Task: estimate the r²SCAN result for Ge2Hf3Pd4Si2 (Immm, orthorhombic).
Answer: average Bader volume per Hf atom 14.4 Å^3, average Bader volume per Pd atom 17.5 Å^3, average Bader volume per Ge atom 19.7 Å^3 and average Bader volume per Si atom 13.1 Å^3

Task: estimate the HISS result for AsCs2Mg4Na2Sb3 (I4mm, tetragonal).
Answer: electron effective mass m* 0.20 mₑ

Q: What does r2SCAN+rVV10 give for C8H5F2N3S (P21/c, monoclinic)?
A: The number of electrons in occupied 3p states per S atom is 3.9, the sulfur 3p band centre (filled states only, valence band top at zero) is -3.75 eV, the number of electrons in occupied 2p states per F atom is 5.3 and the fluorine 2p band centre (filled states only, valence band top at zero) is -6.49 eV.

Q: What does r²SCAN give for Ag5PdZn6 (Immm, orthorhombic)?
A: The Pd–Zn nearest-neighbor distance is 2.62 Å and the Ag–Zn nearest-neighbor distance is 2.68 Å.

Task: estimate the SevenNet-l3i5 (machine-learned potential) result for AlCdCuO3 (Cm, monoclinic).
Answer: formation energy per atom -1.56 eV per atom

Q: What does r²SCAN give for AlN2SnTi4 (P-6m2, hexagonal)?
A: The DOS at E_F with SOC is 0.46 per eV per atom.

Task: estimate the r2SCAN+rVV10 with HSE06 band edges result for NbC(100)/AlSb(100) (remark: this method failed a lab check: a barrier's change between two metals on one substrate).
Answer: Schottky barrier to the conduction band 1.25 eV and Schottky barrier to the valence band 0.305 eV

Task: estimate the PET-OMat-S (machine-learned potential) result for IrSSn (P21/c, monoclinic).
Answer: bulk modulus K 129 GPa